DFT results

At the hybrid DFT (HSE06) level, Mg3Pt2In2 (R-3m, rhombohedral) shows a volume of the conventional unit cell (hexagonal axes) of 402.1 Å³ and a number of formula units Z of 3.